Simulation summary

Crystal; Symmetry; Case; Method; Remark; Result
Al6 Ba1 Ni1; P4/mmm; -; r2SCAN; -; mean interband ε2 from 800 to 2500 nm 31
Li2FeP4O12; Pmna; -; HSE06; the magnetic order is undecided; "largest atomic moment 3.46 μB; magnetisation 0.00 T; lead of parallel spins over the best other order 0.0 meV per magnetic atom"
Ta2S; Pbcm; at 300 K; r2SCAN; "metallic, and in good metals electrons carry most of the heat; the lattice part leaves out scattering by electrons, so may be too high"; "lattice thermal conductivity (a) 8.4 W/(m K); lattice thermal conductivity (b) 12 W/(m K); lattice thermal conductivity (c) 4.1 W/(m K)"
Au (100)/cubic CsPbBr3 (100); -; -; r²SCAN+rVV10 with HSE06 band edges; this method failed a lab check: a barrier's change between two metals on one substrate; hole barrier 0.349 eV
CuCmO2; R-3m; -; HSE06; -; theoretical band gap 3.72 eV
In2 S1 Y2; R-3m; biaxially strained by +2% in the (0001) plane; HSE06; -; lowest optical phonon at the zone centre (negative if imaginary) 45.53 cm⁻¹
Li2PdH4; I4/mmm; -; r2SCAN; -; mean electron effective mass 0.36 electron masses
strontium hexaaluminate (SrAl12O19); -; Sr 3d core electrons, reference: strontium, in space group 225; r2SCAN; -; "binding energy from the valence band top 131.26 eV; binding energy shift -2.94 eV; initial state part of the shift -4.87 eV; screening part of the shift 1.93 eV"
Au3 Ga1 Sr2; Fmmm; -; r2SCAN; -; "nearest neighbours (Au–Ga) 2.55 Å; nearest neighbours (Sr–Au) 3.32 Å"
Al1 Ge1 Se1; R-3m; -; r²SCAN+rVV10; -; volume 24.1 Å³ per atom
P10 Zn7; Fdd2; P-site C, Wyckoff site 16b, x = 0.05, y = 0.37, z = 0.6, growth conditions minimizing the defect formation energy; r²SCAN with HSE06 band edges; further charges may be stable; formation energy with Fermi level in mid gap 1.64 eV
Sr1 Zn13; Fm-3c; -; r2SCAN; -; "colour CIELAB (L*) 87; colour CIELAB (a*) 1; colour CIELAB (b*) -1; colour CIELAB (C*) 2"
Ce2Co3P2N2; Cmcm; -; r²SCAN+rVV10; the magnetic order is undecided; "largest atomic moment 1.80 μB; magnetisation 0.32 T; size of the spin polarisation at Fermi level 32 %; lead of parallel spins over the best other order 0.0 meV per magnetic atom"
Mo5 Nb6 W1; Immm; (001) facet, 20.3 Å thick film; BEEF-vdW; -; density of states within about 0.2 eV of the Fermi level 0.756 states/eV per atom
Sr2Ni2Cu; Immm; -; r2SCAN; -; "unscreened plasma energy of free electrons 3.47 eV; least unscreened plasma energy over polarisations 2.78 eV; lowest plasmon 7.58 eV; plasmonic quality −ε1/ε2 at 633 nm 0.16; sunlight absorbed by an opaque piece 46 %; daylight through a 10 nm film 35 %"
Be2SeTe; I-42d; -; GFN1-xTB (tight binding); -; "shear modulus (Hill average) 62.34 GPa; Young's modulus (Hill average) 150.3 GPa; elastic constant C11 143.7 GPa; elastic constant C12 56.82 GPa; elastic constant C13 55.88 GPa; elastic constant C33 142.0 GPa"